Computed values

Compound & Space group & Method & Valence-band separation E$_{v1}$ − E$_{v2}$ [eV] \\
\hline
As2Se2S & R-3m & r2SCAN+rVV10 & 0.79 \\
AgCO$_2$N$_6$ & P2/c & r²SCAN & 0.00 \\
RaTa$_6$O$_{16}$ & Amm2 & r²SCAN & 0.12 \\
K$_4$BaF$_6$ & R-3c & r²SCAN & 0.00 \\
Ag$_2$InF$_5$ & Pnma & r²SCAN & 0.00 \\
InGaF6 & P-31c & r²SCAN & 0.00 \\
Na2InAlF6 & R3 & r²SCAN & 2.60 \\
TaNb$_2$O$_7$F & Cmmm & r²SCAN & 0.15 \\
Ac$_2$N$_2$Se & C2/c & r²SCAN & 0.11 \\
C$_{12}$H$_{12}$N$_4$S$_2$ & P2$_1$/c & r2SCAN+rVV10 & 0.00 \\
GaZrF$_5$ & P2$_1$/c & r²SCAN & 0.00 \\
RbTlO$_2$ & R-3m & r²SCAN & 0.00 \\
Cs$_2$NaAlBi$_2$ & Ibam & r2SCAN+rVV10 & 0.00 \\
Al4TiO8 & C2/m & r²SCAN & 0.09 \\
γ-Sr$_3$WO$_6$ & - & r²SCAN & 0.00 \\
Zn$_3$CrN$_4$ & Pmn2$_1$ & r²SCAN & 0.63 \\